First-principles data

formula  symmetry  method  remark  enthalpy of formation [eV atom⁻¹]  observed
orthorhombic FeOCl  Pca2_1  r²SCAN+U  -  -1.3  FeOCl (orthorhombic): formation enthalpy = -410 kJ/mol
Li5Sn2  R-3m  PBE  -  -0.4  formation enthalpy = -282 kJ/mol (δ)
Ti2InB  P63/mmc  PW91  doubtful: it includes the strain energy of another functional's geometry  -0.4  -
orthorhombic InTeI  Pmn2_1  r²SCAN+rVV10  -  -0.5  -